Calculated properties

RhZrMg (#129) / r2SCAN / mean interband ε2 from 800 to 2500 nm: 39
Ga3Al3Ag8 (#6), Pm-ordered, unlike-pair fraction 67% / PET-OMat-S (machine-learned potential) / volume: 17.4 Å³/atom
IrTe2 (#5) / r2SCAN+rVV10 / mean Bader charge (Ir): -0.41 e / mean Bader charge (Te): 0.20 e
Ni2PdSn (Cmcm) / PBEsol / elastic Debye temperature: 340.2 K
AlTlNa2O4 (#82) / r2SCAN shifted to the HSE06 gap / onset of direct absorption at 1 per μm: 3.40 eV / computed onset above band gap: 0.35 eV / onset of direct absorption at 10 per μm: 3.73 eV / direct absorption at 589 nm: 0.00 per μm / efficiency of an ideal solar cell 0.5 μm thick by direct absorption: 1.5 %
In2Y2Ca (#127) / r2SCAN / states at the Fermi level per eV per atom of its element (Ca 3d): 0.32 / states at the Fermi level per eV per atom of its element (Y 4d): 0.80 / states at the Fermi level per eV per atom of its element (In 5s): 0.011 / states at the Fermi level per eV per atom of its element (In 5p): 0.31
SnCuSbSe3 (#11) / r2SCAN+rVV10 / energy above hull: 76 meV/atom / cohesive energy: 3.34 eV/atom / density: 6.12 g/cm³ / formation energy with spin-orbit coupling: -0.251 eV/atom
Zr2Ni2Zn (P4/mbm) / r2SCAN / states at the Fermi level per eV per atom of its element (Zr 4d): 1.17 / states at the Fermi level per eV per atom of its element (Ni 3d): 0.35 / states at the Fermi level per eV per atom of its element (Zn 3d): 0.019
IrHf3C (#63) / r2SCAN / reflectance (450 nm): 46 % / reflectance (550 nm): 50 % / reflectance (633 nm): 53 % / reflectance (650 nm): 54 %
m-HfO2 / r2SCAN / specific heat at 300 K: 0.271 J/(g K)
MnY2F8 (#12), temperature: 300 K / r2SCAN+U / lattice thermal conductivity: 2.8 W/(m K) / isotopically pure lattice thermal conductivity: 2.8 W/(m K) / lattice thermal conductivity in 100 nm grains: 2.5 W/(m K) / lattice thermal diffusivity: 0.94 mm²/s / isochoric heat capacity: 3.02 MJ/(m³ K) / heat capacity weighted anharmonic linewidth percent of frequency: 5.2
TaCuSi (Pnma) / r2SCAN / interband ε2 (3 eV): 16 / interband ε2 (5 eV): 11
Ag2GeSTe2 (#36) / r2SCAN / lattice constant a: 13.19 Å / lattice constant b: 7.394 Å / lattice constant c: 6.864 Å / density: 5.710 g/cm³ / mean distance to the nearest neighbour: 2.471 Å / shortest distance from Ag to its first shell of neighbours: 2.546 Å
C3H6MnN4O4 (#29), (100) slab, top layer half a layer of H, then O / r2SCAN+rVV10 / outer atoms move out from slab middle (H): -0.18 Å
SmHIBr (R3m) / r2SCAN+rVV10 / nearest neighbours (Sm–H): 2.30 Å / nearest neighbours (Sm–Br): 2.98 Å / nearest neighbours (H–I): 3.14 Å
Ti2LaKO6 (#44) / LC-ωPBE / lowest optical phonon at the zone centre (negative if imaginary): -140.0 cm⁻¹